## Fr₂TeI₄Br₂ in No. 139
r²SCAN+rVV10, harmonic, at constant volume results
harmonic heat capacity CV at 298 K (r2SCAN): 221.4 J/(mol K)